Simulation summary

linear response in r2SCAN gives MgZr₄C₃ in R3̄m, No. 166 a dimensionless e-ph coupling constant of 0.21.